Computed values

crystal & symmetry & theory & remark & result & experiment \\
\hline
AuPS$_4$ & P$\bar{1}$, no. 2 & r2SCAN+rVV10 & - & lattice vibrational entropy at 50 K 32.4 J/(mol K); lattice vibrational entropy at 100 K 70.8 J/(mol K); lattice vibrational entropy at 200 K 133.2 J/(mol K); lattice vibrational entropy at 298 K 180.6 J/(mol K); lattice vibrational entropy at 600 K 276.0 J/(mol K); lattice vibrational entropy at 1000 K 350.4 J/(mol K) & - \\
Sr$_8$PtAu$_2$ & C2/m, no. 12 & r²SCAN & - & formation energy relative to the convex hull 20 meV/atom; energy of cohesion 2.96 eV per atom; electronic density of states at the Fermi level N(E$_F$) 0.67 per eV per atom; unrenormalised electronic heat capacity coefficient 17.3 mJ/(mol K²); mass per unit volume 4.64 g/cm3; formation enthalpy with spin-orbit coupling -0.506 eV per atom & - \\
V$_4$WS$_8$ & P6$_3$/mmc, no. 194 & r²SCAN & - & formation energy relative to the convex hull 164 meV/atom; energy of cohesion 4.87 eV per atom; electronic density of states at the Fermi level N(E$_F$) 0.07 per eV per atom; unrenormalised electronic heat capacity coefficient 2.1 mJ/(mol K²); mass per unit volume 4.99 g/cm3; formation enthalpy with spin-orbit coupling -0.992 eV per atom & - \\
calcite-type InBO$_3$ & - & r2SCAN, quasi-harmonic to first order, at constant pressure, with the electrons' part, if any & - & C$_p$(300 K) from r2SCAN 80.0 J/(mol K) & - \\
a-Ga–Zn–W–O (20.8 at.% Ga, 13 at.% Zn, 5.5 at.% W and 60.7 at.% O) & - & r2SCAN+rVV10 & a learned potential made the glass & vibrational entropy at 300 K 2.54 k_B per atom; E$_{ZPE}$ 68.6 meV/atom & - \\
Ca$_4$PdAu$_3$ & Pmm2, no. 25 & r²SCAN & - & formation energy relative to the convex hull 2 meV/atom; energy of cohesion 3.66 eV per atom; electronic density of states at the Fermi level N(E$_F$) 0.41 per eV per atom; unrenormalised electronic heat capacity coefficient 7.76 mJ/(mol K²); mass per unit volume 7.19 g/cm3; formation enthalpy with spin-orbit coupling -0.819 eV per atom & - \\
SrPd3Al2 & P6/mmm & r²SCAN & - & formation energy relative to the convex hull 0.0 meV/atom; energy of cohesion 4.40 eV per atom; electronic density of states at the Fermi level N(E$_F$) 0.22 per eV per atom; unrenormalised electronic heat capacity coefficient 3.12 mJ/(mol K²); mass per unit volume 6.91 g/cm3 & - \\
La$_{15}$In$_4$Sn & P4/mmm, no. 123 & r²SCAN & - & formation energy relative to the convex hull 4 meV/atom; energy of cohesion 4.01 eV per atom; electronic density of states at the Fermi level N(E$_F$) 1.28 per eV per atom; unrenormalised electronic heat capacity coefficient 60.4 mJ/(mol K²); mass per unit volume 6.77 g/cm3 & - \\
Sr$_3$CuPtO$_6$ & C2/c, no. 15 & r²SCAN & - & lattice vibrational entropy at 50 K 18 J/(mol K); lattice vibrational entropy at 100 K 68 J/(mol K); lattice vibrational entropy at 200 K 172 J/(mol K); lattice vibrational entropy at 298 K 255 J/(mol K); lattice vibrational entropy at 600 K 427 J/(mol K); lattice vibrational entropy at 1000 K 562 J/(mol K) & - \\
Zr6C2N & P42/mnm & r²SCAN & - & formation energy relative to the convex hull 52 meV/atom; energy of cohesion 6.94 eV per atom; electronic density of states at the Fermi level N(E$_F$) 0.65 per eV per atom; unrenormalised electronic heat capacity coefficient 13.86 mJ/(mol K²); mass per unit volume 6.42 g/cm3 & - \\
NiZnGa & P4$_2$/mmc, no. 131 & PBEsol+DMFT & - & Sommerfeld coefficient 2.793 mJ/(mol K²) & - \\
a-GeSbTe (atomic ratio Ge:Sb:Te = 31:33:36) & - & r2SCAN+rVV10 & a learned potential made the glass & vibrational entropy at 300 K 5.52 k_B per atom; E$_{ZPE}$ 20.8 meV/atom & - \\
Ca3Rh2Ag & P4/mmm & r²SCAN & - & formation energy relative to the convex hull 64 meV/atom; energy of cohesion 3.64 eV per atom; electronic density of states at the Fermi level N(E$_F$) 0.39 per eV per atom; unrenormalised electronic heat capacity coefficient 5.52 mJ/(mol K²); mass per unit volume 5.64 g/cm3 & - \\
2H β-CuSCN & - & r²SCAN & - & lattice vibrational entropy at 50 K 12.8 J/(mol K); lattice vibrational entropy at 100 K 35.6 J/(mol K); lattice vibrational entropy at 200 K 74.4 J/(mol K); lattice vibrational entropy at 298 K 103.6 J/(mol K); lattice vibrational entropy at 600 K 161.6 J/(mol K); lattice vibrational entropy at 1000 K 208.4 J/(mol K) & - \\
Ca$_2$RhPt$_2$ & Immm, no. 71 & r²SCAN & - & formation energy relative to the convex hull 48 meV/atom; energy of cohesion 5.01 eV per atom; electronic density of states at the Fermi level N(E$_F$) 0.33 per eV per atom; unrenormalised electronic heat capacity coefficient 3.85 mJ/(mol K²); mass per unit volume 9.21 g/cm3; formation enthalpy with spin-orbit coupling -0.786 eV per atom & - \\
Ca$_4$Co$_2$NiC$_5$ & C2/m, no. 12 & r²SCAN & - & formation energy relative to the convex hull 66 meV/atom; energy of cohesion 5.19 eV per atom; electronic density of states at the Fermi level N(E$_F$) 0.33 per eV per atom; unrenormalised electronic heat capacity coefficient 9.5 mJ/(mol K²); mass per unit volume 3.55 g/cm3 & - \\
Ti$_6$AlGaC$_2$ & Fm$\bar{3}$m, no. 225 & r²SCAN & - & average linear CTE at 300 K 6.588 ×10⁻⁶ K⁻¹; overall Grueneisen parameter (T = 300 K) 1.336; constant-pressure heat capacity (Cp) at 300 K 210.4 J/(mol K); entropy at 298.15 K 231.3 J/(mol K) & - \\
BaRuCoAs$_2$ & I$\bar{4}$m2, no. 119 & PBEsol+DMFT & - & Sommerfeld coefficient 6.480 mJ/(mol K²) & - \\
GdTaSi & P4/nmm, no. 129 & r²SCAN & - & formation energy relative to the convex hull 0.0 meV/atom; energy of cohesion 6.21 eV per atom; electronic density of states at the Fermi level N(E$_F$) 0.25 per eV per atom; unrenormalised electronic heat capacity coefficient 1.74 mJ/(mol K²); mass per unit volume 9.64 g/cm3; formation enthalpy with spin-orbit coupling -0.665 eV per atom & - \\
Co2Rh3NiAl6 & Pm & PBEsol+DMFT & - & Sommerfeld coefficient 15.02 mJ/(mol K²) & - \\
NiMn$_2$Se$_3$ & P2$_1$/m, no. 11 & r2SCAN+rVV10 & - & formation energy relative to the convex hull 104 meV/atom; energy of cohesion 3.96 eV per atom; electronic density of states at the Fermi level N(E$_F$) 0.37 per eV per atom; unrenormalised electronic heat capacity coefficient 5.16 mJ/(mol K²); mass per unit volume 5.81 g/cm3 & - \\
Ni5Sb2 & C2/m & r²SCAN & - & formation energy relative to the convex hull 21 meV/atom; energy of cohesion 4.18 eV per atom; electronic density of states at the Fermi level N(E$_F$) 0.73 per eV per atom; unrenormalised electronic heat capacity coefficient 12.04 mJ/(mol K²); mass per unit volume 9.58 g/cm3; formation enthalpy with spin-orbit coupling -0.121 eV per atom & Ni5Sb2 (β'): formation enthalpy = -153 kJ/mol \\
face-centered cubic Au & - & r²SCAN & - & formation energy relative to the convex hull 0.0 meV/atom; energy of cohesion 3.42 eV per atom; electronic density of states at the Fermi level N(E$_F$) 0.27 per eV per atom; unrenormalised electronic heat capacity coefficient 0.63 mJ/(mol K²); mass per unit volume 18.65 g/cm3 & cohesive energy = 368.2 kJ/mol (enthalpy of atomisation), Sommerfeld coefficient = 0.729 mJ/(mol K²) (low-temperature specific heat), density = 19.3 g/cm³ (fc cubic, 293 K) \\
B19 WIr & Pmma & r²SCAN & - & isochoric molar heat capacity at 50 K 14.4 J/(mol K); isochoric molar heat capacity at 100 K 34.4 J/(mol K); isochoric molar heat capacity at 200 K 45.2 J/(mol K); isochoric molar heat capacity at 298 K 47.8 J/(mol K); isochoric molar heat capacity at 600 K 49.4 J/(mol K); isochoric molar heat capacity at 1000 K 49.6 J/(mol K) & - \\